When monoclinic Co2 Cu1 Pt2 Ru2 [Pm] is calculated with r²SCAN, the unit cell volume is 186.1 Å³, the number of atoms in the cell is 14 and the volume per atom is 13.29 Å³.
We ran PET-OMAD-S (machine-learned potential) on cubic Nb3 Ru1 [Pm-3n] and found that its unit cell volume is 133.4 Å³ and its number of formula units Z is 2.
When Co2InAg3Cu4 [Amm2] is calculated with MACE-MPA-0 (machine-learned potential), the unit cell volume (Z = 2) is 291.0 Å³.
When cubic In4 Ni3 Pd1 [Im-3m] is calculated with r²SCAN, the unit cell volume (16 atoms) is 253.3 Å³.